Task: estimate the LAK result for In2Al2PAs3 in P-4m2, no. 115.
Answer: unit cell volume 206.5 Å³ and number of formula units Z 1

Q: What does r²SCAN give for AgInGeS4 in I-4, no. 82?
A: The cell volume (Z = 2) is 329.0 Å³.

Task: estimate the r²SCAN result for Th2Co15Zn2 in R-3m, no. 166.
Answer: cell volume (hexagonal axes, Z = 3) 750.7 Å³

Q: What does vdW-DF-cx give for antiperovskite Y3TlC in Pm-3m?
A: The volume of the unit cell (5 atoms) is 116.1 Å³.

Q: What does LDA give for Ga4BP4Sb in R3m?
A: The unit cell volume (hexagonal axes) is 583.3 Å³ and the number of atoms in the cell is 30.

Task: estimate the MACE-MPA-0 (machine-learned potential) result for Au2Cu2InSb in I4mm.
Answer: unit cell volume 226.2 Å³ and number of atoms in the cell 12

Task: estimate the LDA+SOC result for Hf2SiB6 in P6/mmm, no. 191.
Answer: conventional cell volume (Z = 1) 84.19 Å³

Task: estimate the r²SCAN result for LaPd2Ge2 in I4/mmm, no. 139.
Answer: cell volume (10 atoms) 194.7 Å³

Task: estimate the r²SCAN result for Na2SiP2 in Ibam, no. 72.
Answer: unit cell volume 434.8 Å³ and number of formula units Z 4

Q: What does r²SCAN give for K4PuO5 in P-1?
A: The volume of the unit cell (20 atoms) is 354.0 Å³ and the volume per atom is 17.70 Å³.

Task: estimate the r²SCAN result for RaLu2F8 in C2/m, no. 12.
Answer: unit-cell volume 306.2 Å³ and number of atoms in the cell 22

Task: estimate the PET-MAD-S 1.6 (machine-learned potential) result for CdSnSSe in P4/mmm, no. 123.
Answer: volume of the conventional unit cell 94.93 Å³, number of formula units Z 1 and volume per atom 23.73 Å³